Task: estimate the r2SCAN with HSE06 band edges result for Sr on Ta's site in Sr2TaN3 (C2/c) (in the growth that favours it most).
Answer: formation energy with the Fermi level at midgap 3.21 eV